According to DFT (PBE), ordered Mg2SbBr0.5Cl0.5 (space group P2/m, #10) (remark: doubtful: the cells may differ in a second way, such as a distortion that only some of them made, so their differences needn't come from the stated change) has a cell volume (8 atoms) of 257.1 Å³.
According to TPSS, BaFeRhP2 (space group I-4m2, #119) has a cell volume (Z = 2) of 187.4 Å³.
According to DFT (r2SCAN), Ti2Nb3Fe10Sn5 (space group Immm) has a unit cell volume of 588.8 Å³ and a number of formula units Z of 2.
At the DFT (r2SCAN) level, CeCoGe3 (space group I4mm, #107) shows a unit cell volume (10 atoms) of 178.1 Å³.
At the r²SCAN+rVV10 level, C8H8Cl2O6 (space group P21/c) shows a cell volume V (48 atoms) of 493.0 Å³.
According to DFT (PBEsol), Li2TaO3 (space group C2/m, #12) has a unit cell volume of 227.5 Å³ and a number of atoms in the cell of 24.
At the SevenNet-l3i5 (machine-learned potential) level, BaGa2Si2 (space group Cmcm) shows a volume of the unit cell (20 atoms) of 474.3 Å³.
According to r²SCAN+rVV10, manganese bismuth telluride (space group R-3m, #166) has a cell volume (hexagonal axes) of 670.9 Å³ and a number of atoms in the cell of 21.
According to PBE+U, La2Cr2GeO9 (space group C2/m) has a unit-cell volume of 712.9 Å³, a number of formula units Z of 4 and a volume per atom of 12.73 Å³.
At the DFT (PBEsol) level, HfZrS4 (space group I-4m2, #119) shows a cell volume V of 272.9 Å³ and a number of formula units Z of 2.
At the DFT (r2SCAN) level, LaCo2Al (space group Pmma, #51) shows a unit-cell volume (8 atoms) of 148.9 Å³.
According to DFT (r2SCAN), Nb3C2 (space group Fddd) has a cell volume V of 1050 Å³, a number of atoms in the cell of 80 and a volume per atom of 13.12 Å³.
At the MS0 level, TaTi3C2Al2 (space group Pmm2, #25) shows a unit cell volume (8 atoms) of 118.4 Å³.
According to r²SCAN+rVV10, calcium telluride (space group P63/mmc, #194) has a conventional cell volume of 157.0 Å³ and a number of formula units Z of 2.
At the DFT (r2SCAN) level, marcasite-type RuAs2 (space group Pnnm) shows a cell volume of 101.2 Å³ and a number of atoms in the cell of 6.
According to WC, Zr3Ti4N7 (space group C2/m) has a volume of the unit cell of 295.3 Å³ and a number of atoms in the cell of 28.
According to WC, ordered Cd0.5Zn0.5Se (space group R3m, #160) has a conventional cell volume (hexagonal axes) of 301.2 Å³, a number of atoms in the cell of 12 and a volume per atom of 25.10 Å³.
At the DFT-LDA level, Ge5C3 (space group P-43m, #215) shows a conventional cell volume (8 atoms) of 114.1 Å³ and a volume per atom of 14.26 Å³.
At the HSE06+D3 level, Bi3SbSeTe5 (space group Pm, #6) shows a unit-cell volume (Z = 1) of 330.1 Å³.
At the r²SCAN+rVV10 level, CuTe3 (space group Im-3m) shows a unit cell volume of 210.7 Å³, a number of formula units Z of 2 and a volume per atom of 26.34 Å³.
At the r²SCAN-L level, Sc4AlC2Pb (space group P-6m2, #187) shows a volume of the conventional unit cell of 145.1 Å³, a number of formula units Z of 1 and a volume per atom of 18.13 Å³.
At the DFT (r2SCAN) level, Y2CuZn4Al3 (space group P-4m2, #115) shows a unit cell volume (Z = 1) of 179.1 Å³.
At the DFT (r2SCAN) level, TiW2Al2 (space group P4/mbm, #127) shows a unit cell volume of 153.9 Å³ and a number of formula units Z of 2.
At the DFT (r2SCAN) level, Nb2Cr3C2 (space group C2/m) shows a unit-cell volume (Z = 2) of 153.6 Å³ and a volume per atom of 10.97 Å³.